{"formula": "Eu3Mo2O9", "sg": "R-3c", "xc": "PBE+U", "remark": "another spin order may be lower", "net magnetic moment [μB per formula unit]": 21.0}
{"formula": "MoO(P2O7)", "sg": "P1", "xc": "r²SCAN+U", "net magnetic moment [μB per formula unit]": 0.00}
{"formula": "Ga2P3H3", "sg": "Cc", "xc": "r2SCAN", "net magnetic moment [μB per formula unit]": 0.00}
{"formula": "Ba4As2P", "sg": "I-42d", "xc": "r²SCAN+rVV10", "net magnetic moment [μB per formula unit]": 0.58}
{"formula": "CsBe(SO4)F", "sg": "P2_13", "xc": "HSEsol", "net magnetic moment [μB per formula unit]": 0.00}
{"formula": "Ti3Re2Pd", "sg": "P4/mmm", "xc": "r2SCAN", "net magnetic moment [μB per formula unit]": 0.00}
{"formula": "BaBOF3", "sg": "P4_12_12", "xc": "r2SCAN", "net magnetic moment [μB per formula unit]": 0.00}
{"formula": "Nb2PTe2", "sg": "P-3m1", "xc": "r²SCAN+rVV10", "net magnetic moment [μB per formula unit]": 0.00}
{"formula": "FePd4", "sg": "I4/m", "xc": "optPBE-vdW", "net magnetic moment [μB per formula unit]": 4.41}
{"formula": "Cu2Sb-type MnAlGe", "xc": "PBE", "net magnetic moment [μB per formula unit]": 1.89}
{"formula": "YThPd2", "sg": "Pmc2_1", "xc": "r2SCAN", "net magnetic moment [μB per formula unit]": 0.00}
{"formula": "Mg4Zn2CoNiF16", "sg": "P-1", "xc": "r2SCAN", "remark": "another spin order may be lower", "net magnetic moment [μB per formula unit]": 5.00}
{"formula": "MnNiSTe", "sg": "R3m", "xc": "LDA", "remark": "other calculations of this phase find no net moment", "net magnetic moment [μB per formula unit]": 3.38}
{"formula": "MnFeTa2O8", "sg": "Cm", "xc": "PBE", "remark": "another spin order may be lower", "net magnetic moment [μB per formula unit]": 8.16}
{"formula": "La2TaN2S2", "sg": "I4/mmm", "xc": "r2SCAN", "net magnetic moment [μB per formula unit]": 0.00}
{"formula": "Ti3SnC", "sg": "Cmcm", "xc": "r2SCAN", "net magnetic moment [μB per formula unit]": 0.00}
{"formula": "CsZnBO3", "sg": "P213", "xc": "HSE06", "net magnetic moment [μB per formula unit]": 0.00}
{"formula": "Ba3LaInP4", "sg": "R3m", "xc": "r2SCAN", "net magnetic moment [μB per formula unit]": 0.00}
{"formula": "Ca2GaSi3", "sg": "P3m1", "xc": "r2SCAN", "net magnetic moment [μB per formula unit]": 0.00}
{"formula": "KIrF6", "sg": "R-3m", "xc": "mBJ", "remark": "another spin order may be lower", "net magnetic moment [μB per formula unit]": 2.0}
{"formula": "ThTaC2", "sg": "Pnma", "xc": "r2SCAN", "net magnetic moment [μB per formula unit]": 0.00}
{"formula": "Cu2MnSnSSe3", "sg": "Cm", "xc": "PBEsol+SOC", "remark": "other calculations of this phase find no net moment", "net magnetic moment [μB per formula unit]": 4.91}
{"formula": "TaNi3", "sg": "P2_1/m", "xc": "MS2", "net magnetic moment [μB per formula unit]": 0.00}
{"formula": "HfRuFeGa", "sg": "F-43m", "xc": "HSE06", "remark": "another spin order may be lower", "net magnetic moment [μB per formula unit]": 0.98}
{"formula": "CoPt", "sg": "P4/nmm", "xc": "MS1", "net magnetic moment [μB per formula unit]": 2.28}
{"formula": "PrNiO3", "sg": "R-3c", "xc": "r2SCAN", "remark": "4f moments left out", "net magnetic moment [μB per formula unit]": 1.0}
{"formula": "ScBeZn", "sg": "P-6m2", "xc": "r2SCAN", "net magnetic moment [μB per formula unit]": 0.00}
{"formula": "Mn2PdZn9", "sg": "C2/m", "xc": "r2SCAN", "net magnetic moment [μB per formula unit]": 0.00}
{"formula": "TlPSeS2", "sg": "Immm", "xc": "r²SCAN+rVV10", "net magnetic moment [μB per formula unit]": 0.00}
{"formula": "BaCo2NbN3", "sg": "P2_1/m", "xc": "r2SCAN", "net magnetic moment [μB per formula unit]": 2.30}
{"formula": "CaTiO2(OH)2", "sg": "Fdd2", "xc": "r²SCAN+rVV10", "net magnetic moment [μB per formula unit]": 0.00}
{"formula": "Na2TaNbO6", "sg": "R3", "xc": "r2SCAN", "net magnetic moment [μB per formula unit]": 0.00}